Computed values

Calculations on Np₂Rh₂In (P4/mbm) with r2SCAN meta-GGA yield a cell volume (Z = 2) of 211.2 Å³.
Calculations on SiGe₄C₃ (I4̄2m) with vdW-DF yield a cell volume of 244.7 Å³, a number of formula units Z of 2 and a volume per atom of 15.30 Å³.
With r2SCAN meta-GGA, we obtain for NbMnSi (F-43m) a cell volume (12 atoms) of 194.9 Å³ and a volume per atom of 16.24 Å³.
With r²SCAN+D3(BJ), we obtain for C₆H₁₆ClIN₂Zn (C2/c) a cell volume (Z = 8) of 2279 Å³ and a volume per atom of 10.55 Å³.
With r2SCAN meta-GGA, we obtain for MnSi2 (Fm-3m) a cell volume (Z = 4) of 170.0 Å³.
Calculations on La₂CoGe (R3m) with r2SCAN meta-GGA yield a cell volume (hexagonal axes) of 353.2 Å³, a number of formula units Z of 3 and a volume per atom of 29.43 Å³.
With PET-OMAD-S (machine-learned potential), we obtain for Ru₃Pd (Pm3̄m) a cell volume of 54.39 Å³ and a number of atoms in the cell of 4.
With MACE-MPA-0 (machine-learned potential), we obtain for Pb₂TiZrO₆ (Fm3̄m) a cell volume of 545.9 Å³, a number of formula units Z of 4 and a volume per atom of 13.65 Å³.